Calculated properties

[r²SCAN+rVV10] Cs2Pd3S4 (Fmmm): formation energy from the elements = -0.9 eV atom⁻¹
[r²SCAN+rVV10] Cl9TeU (P-1, No. 2): formation energy from the elements = -1.5 eV atom⁻¹
[DFT-HSE06] C3Hf4O (Cmmm, No. 65): formation energy from the elements = -1.5 eV atom⁻¹
[DFT-r2SCAN] AuBa2Ga4Zn3 (P-4m2, No. 115): formation energy from the elements = -0.4 eV atom⁻¹
[r²SCAN+rVV10] SrIrZnGa (R3m) (remark: doubtful: it includes the strain energy of another functional's geometry): formation energy from the elements = -0.4 eV atom⁻¹
[DFT-r2SCAN] LaY7O12 (C2/c): formation energy from the elements = -3.8 eV atom⁻¹
[r²SCAN+rVV10] BaK2MgSb2 (Pmc21, No. 26): formation energy from the elements = -0.9 eV atom⁻¹
[DFT-HSE06] LaHTeS (Pm): formation energy from the elements = -1.3 eV atom⁻¹
[DFT-r2SCAN] Fe5Co4 (I4/mmm): formation energy from the elements = -0.2 eV atom⁻¹
[AM05] RbAlSe2 (R-3m) (remark: doubtful: it includes the strain energy of another functional's geometry): formation energy from the elements = -1.0 eV atom⁻¹
[DFT-r2SCAN] Lu2Ti0.2Sn1.8O7 (Fd-3m, No. 227), random substitutional alloy: formation energy from the elements = -2.9 eV atom⁻¹
[HSE06+D3] Te3Y2 (Immm, No. 71): formation energy from the elements = -1.6 eV atom⁻¹
[DFT-r2SCAN] Sr2La3Si7 (P-62m): formation energy from the elements = -0.7 eV atom⁻¹
[PET-OMat-S (machine-learned potential)] Zr5GaGe2 (I4/mcm): formation energy from the elements = -0.7 eV atom⁻¹
[DFT-r2SCAN] KPa2ScP4 (R-3m): formation energy from the elements = -1.2 eV atom⁻¹
[DFT-r2SCAN] C3Ta2Zr (Immm, No. 71): formation energy from the elements = -0.8 eV atom⁻¹